Computed values

hexagonal Pb3Si3N8 [P-6], -1.6% biaxial strain in the (0001) plane / r²SCAN / strain energy per atom: 6.162 meV atom⁻¹ / ⟨σ∥⟩ (tension positive): -4.239 GPa
tetragonal ordered Ga0.5Al0.5P [P-4m2], substitutional O on the P site, in the growth that favours it most / r²SCAN with HSE06 band edges / ΔEf(q = +1) with the Fermi energy at the VBM: 1.34 eV / ΔEf(q = -1) with the Fermi energy at the VBM: 4.35 eV / ΔEf(q = -2) with the Fermi energy at the VBM: 7.16 eV
monoclinic Cu4Y8SrBa3O20 [Pm] / r²SCAN / energy above the convex hull: 11 meV atom⁻¹ / cohesive energy (E_coh): 6.13 eV/atom / theoretical density: 6.07 g/cc
YNiGa4 [Cmcm] / r²SCAN / ρλ product along the least favorable axis: 25.4 ×10⁻¹⁶ Ω m²
tetragonal CuBa2Si2O7 [P-42_1m], at 300 K / r²SCAN / frequency at 50% cumulative lattice thermal conductivity for 100 nm grains: 49 1/cm / frequency at 90% cumulative lattice thermal conductivity for 100 nm grains: 246 1/cm
rhombohedral VTl3NaCl6 [R-3m] / r²SCAN+U+rVV10 / EFG Vzz (Na): -0.45 ×10²¹ V/m² / asymmetry parameter η of the Na EFG tensor: 0.00 / absolute value of the nuclear quadrupole coupling constant of sodium: 1.12 MHz / highest Na NQR frequency: 0.562 MHz / EFG Vzz (Tl): -12.0 ×10²¹ V/m² / asymmetry parameter η of the Tl EFG tensor: 0.42
orthorhombic AlZn2PtLa [Imm2] / r²SCAN / plasma frequency: 5.33 eV / root mean square (RMS) electron velocity on the Fermi surface: 6.08 ×10⁵ m/s / figure of merit ρ0λ: 11.0 ×10⁻¹⁶ Ω m² / ωp,min: 4.32 eV / largest principal plasma frequency: 6.33 eV / ρλ along the most favorable axis: 8.01 ×10⁻¹⁶ Ω m²
orthorhombic ordered Ba2Zn0.5Cd0.5 [Cmmm], -4.5% biaxial strain in the (001) plane, other dimensions held / r²SCAN / electronic DOS in a window of about ±0.2 eV centered on the Fermi energy: 0.999 states/eV per atom / strain energy per atom: 21.74 meV atom⁻¹ / ⟨σ∥⟩ (tension positive): -1.875 GPa
cubic Cu63V [Fm-3m] / r²SCAN / heat of formation: 0.01 eV/atom
Pt2Pd [I4/mmm], (110) surface, 3.9 Å film / HSE / computed E_gap: 0.00 eV
hexagonal Mo5N6 [P6_3/mcm] / LDA / theoretical density: 8.45 g/cc / decomposition energy (negative if stable): -81 meV atom⁻¹ / DOS at EF: 0.09 per eV per atom
AlN, substitutional Ge on the Al site paired with a missing Al atom / PBE0 / (2+/+) double donor level above the valence band: 0.63 eV / (+/0) donor level above the valence band: 1.77 eV / (0/−) acceptor level above the valence band: 2.38 eV / (−/2−) double acceptor level above the valence band: 2.78 eV
ZnSe, Ta migration by the interstitial mechanism, zinc-blende, charge +2, unpaired electrons: 3 / HSE (remark: If the spin changes on the way, to 1 unpaired electrons, the barrier in r2SCAN could be as low as 1.30 eV; this method missed its lab check) / migration energy Em for 3D transport: 1.84 eV
cubic perovskite AlLaO3, +1% biaxial strain in the (001) plane / r²SCAN / strain energy per atom: 2.447 meV atom⁻¹ / ⟨σ∥⟩ (tension positive): 3.818 GPa
rhombohedral Al12Ni6Ba [R-3m] / r²SCAN / bare Drude plasma energy: 3.36 eV / smallest principal value of unscreened ħω_p: 3.17 eV / energy of the lowest-lying plasmon: 14.13 eV / LSPR quality factor −ε′/ε″ (λ = 633 nm): 0.10 / solar absorptance of an opaque sample: 39 % / visible light transmittance of a 10 nm film: 19 %
monoclinic NbAlO4, substitutional Cl on the O site, site 4i at 0.37 0 0.81 / r²SCAN with HSE06 band edges (remark: further charges may be stable) / unpaired electron count at charge +1: 0.00 / unpaired electron count at charge 0: 1
tetragonal Au3Fe [P4/mmm] / r²SCAN / imaginary part of the interband dielectric function at 3 eV: 8.6 / imaginary part of the interband dielectric function at 5 eV: 6.0
orthorhombic PtPdMo [Pmmn] / r²SCAN / mean Bader effective charge QB of Mo: 0.99 e / mean Bader effective charge QB of Pd: -0.39 e / mean Bader effective charge QB of Pt: -0.60 e
hexagonal Hf [P6_3/mmc] / r²SCAN / shear modulus G: 54.9 GPa / Young modulus: 140 GPa / Poisson's ratio σ: 0.28 / theoretical density: 13.2 g/cc / bulk modulus of elasticity: 106 GPa / universal elastic anisotropy (AU): 0.10; vs measured: Hf (hcp, P63/mmc): shear modulus = 55.8 GPa, Young's modulus = 138 GPa (294 K), Poisson's ratio = 0.26 (298 K); Hf (phase not stated): bulk modulus = 109 GPa (298 K, isothermal); Hf (α, P63/mmc): density = 13.3 g/cm³
triclinic La2SiN2S2 [P-1] / r²SCAN+rVV10 / heat of formation: -1.88 eV/atom
orthorhombic FeKCl3 [Pnma] / r²SCAN+U / elastic stiffness C11: 32.8 GPa / elastic stiffness C12: 17.3 GPa / elastic stiffness C13: 19.7 GPa / elastic stiffness C22: 52.8 GPa / elastic stiffness C23: 15.6 GPa / elastic stiffness C33: 42.3 GPa
RbCrS2 [R3m], -1% biaxial strain in the (10-10) plane / PBEsol0 (remark: without LO-TO splitting) / highest Γ-point phonon frequency: 359 1/cm
orthorhombic Ba3Si2N4 [Imma] / r²SCAN / plasma frequency: 1.97 eV / root mean square (RMS) electron velocity on the Fermi surface: 3.27 ×10⁵ m/s / figure of merit ρ0λ: 45.8 ×10⁻¹⁶ Ω m² / ωp,min: 0.70 eV / largest principal plasma frequency: 2.41 eV / ρλ along the most favorable axis: 30.1 ×10⁻¹⁶ Ω m²
monoclinic RuSi [C2/m] / r²SCAN / EFG Vzz (Ru): -8.61 ×10²¹ V/m² / asymmetry parameter η of the Ru EFG tensor: 0.16 / absolute value of the nuclear quadrupole coupling constant of ruthenium: 95.8 MHz / highest Ru NQR frequency: 28.6 MHz / EFG Vzz (Si): -3.33 ×10²¹ V/m² / asymmetry parameter η of the Si EFG tensor: 0.31
BaPt4Pd8 [C2/m] / r²SCAN / a-axis lattice constant: 10.60 Å / b-axis length: 9.186 Å / c lattice constant: 5.283 Å
Tl3VSe4 [I-43m] / LDA / cell volume per atom: 26.6 Å^3/atom
rhombohedral NdTlS2 [R-3m], Nd self-interstitial / HSE (remark: 4f levels left out) / (3+/2+) triple donor level above the valence band: 1.14 eV / (3+/2+) triple donor level below the conduction band: 1.02 eV / (+/0) donor level above the valence band: 1.50 eV / (+/0) donor level below the conduction band: 0.66 eV
La3AgSiTe7 [P63] / r²SCAN+rVV10 / elastic stiffness C11: 79.3 GPa / elastic stiffness C12: 27.7 GPa / elastic stiffness C13: 31.0 GPa / elastic stiffness C33: 81.3 GPa / elastic stiffness C44: 23.2 GPa
V3W5 [Im-3m], on the lattice of Ta3W5 / LDA / electronic DOS in a window of about ±0.2 eV centered on the Fermi energy: 0.627 states/eV per atom
FeP2TeO8 [P-1] / r²SCAN+U and HSE06 / total (electronic + ionic) dielectric constant: 8.6
BaMgCu2 [R-3m], (11-20) surface, 9.0 Å film / LDA (remark: doubtful: it includes the strain energy of another functional's geometry) / surface energy σ: 0.80 J m⁻²
tetragonal Zn2RuY3 [P4/mmm] / SevenNet-0 (machine-learned potential) (remark: without LO-TO splitting) / highest Γ-point phonon frequency: 166 1/cm